Computed values

ZnHfO3 (space group R3c); DFT-PBEsol; volume of the unit cell (hexagonal axes, 30 atoms) 342.4 Å³
HfSi (space group Fm-3m); DFT-PBEsol; volume of the unit cell (Z = 4) 148.7 Å³
KCd4Tl (space group Cmmm); DFT-r2SCAN; volume of the unit cell (Z = 2) 332.0 Å³
HfZrGeSiO8 (space group I-4, tetragonal); MACE-MPA-0 (machine-learned potential); volume of the unit cell 250.0 Å³; number of atoms in the cell 24
Ba2ScNbO6 (space group Pmm2); DFT-PBEsol; volume of the unit cell 138.6 Å³; number of formula units Z 1; volume per atom 13.86 Å³
Ti8ON7 (space group Fm-3m, cubic); DFT-r2SCAN; volume of the unit cell (64 atoms) 610.6 Å³
LaLi5F8 (space group I-4m2, tetragonal); DFT-r2SCAN; volume of the unit cell 307.8 Å³; number of formula units Z 2
Sr6InAl2 (space group Immm, orthorhombic); DFT-r2SCAN; volume of the unit cell (Z = 4) 1423 Å³
Mn2FeCo (space group R3m, rhombohedral); DFT-r2SCAN (remark: doubtful); volume of the unit cell (hexagonal axes, Z = 3) 159.4 Å³; volume per atom 13.29 Å³
Sr3CoN3 (space group P63/m, hexagonal); DFT-r2SCAN; volume of the unit cell 264.7 Å³; number of formula units Z 2; volume per atom 18.91 Å³
Ni3PtAl4 (space group P4/mmm, tetragonal); DFT-r2SCAN; volume of the unit cell (Z = 1) 99.28 Å³
Cs2C2O4 (space group Pbam); DFT-r2SCAN; volume of the unit cell (Z = 2) 299.4 Å³; volume per atom 18.71 Å³
AgInBr2I2 (space group P1, triclinic); MS0; volume of the unit cell (Z = 1) 244.1 Å³
BiCu7O12 (space group Im-3, cubic); DFT-r2SCAN; volume of the unit cell (40 atoms) 384.4 Å³
CaO2 (calcium dioxide) (space group Immm, orthorhombic); HISS; volume of the unit cell 75.60 Å³; number of atoms in the cell 6; volume per atom 12.60 Å³
Ca5Bi3 (space group P63/mcm, hexagonal); DFT-PBEsol; volume of the unit cell 503.9 Å³; number of atoms in the cell 16
L12 AlCo3; SCAN; volume of the unit cell 46.05 Å³; number of atoms in the cell 4; volume per atom 11.51 Å³
Fe5Ga3 (space group Cmmm, orthorhombic); SevenNet-l3i5 (machine-learned potential); volume of the unit cell (Z = 2) 199.6 Å³; volume per atom 12.48 Å³
KPaO3 (space group Pm-3m); DFT-r2SCAN; volume of the unit cell 82.70 Å³; number of atoms in the cell 5
Sc3FeAu2 (space group P4/mmm, tetragonal); DFT-r2SCAN; volume of the unit cell (Z = 1) 110.5 Å³
Fe5PdGa6 (space group Immm, orthorhombic); DFT-r2SCAN; volume of the unit cell 318.0 Å³; number of formula units Z 2
Cd2Zn3S3Se2 (space group R3m, rhombohedral); Stillinger-Weber (force field); volume of the unit cell (hexagonal axes) 682.3 Å³; number of atoms in the cell 30; volume per atom 22.74 Å³
NaLu2NbO6 (space group R3, rhombohedral); HSE03+SOC; volume of the unit cell (hexagonal axes, Z = 3) 397.6 Å³; volume per atom 13.25 Å³
La2OSe2 (space group Cmc21, orthorhombic); SevenNet-l3i5 (machine-learned potential) (remark: doubtful: it relaxed to a cell whose proportions differ from the given one's by over 8%); volume of the unit cell 507.1 Å³; number of formula units Z 4